Computed values

When a defect pair of a fluorine atom occupying an oxygen lattice site and a silicon atom occupying a gallium lattice site in monoclinic InGaZnO4 (IGZO) (P2/m, no. 10) (ordered mixed crystal) is calculated with HSE06 hybrid DFT, the net magnetic moment of the defect with charge +2 is 0 μB.
We ran HSE06 with spin–orbit coupling on electrons in Cs2NaAsO4 (P21/m) and found that its maximum S²σ/τ at 300 K is 2.6 ×10¹⁰ W/(m K² s), its maximum S²σ/τ at 600 K is 7.4 ×10¹⁰ W/(m K² s) and its maximum S²σ/τ at 900 K is 13 ×10¹⁰ W/(m K² s).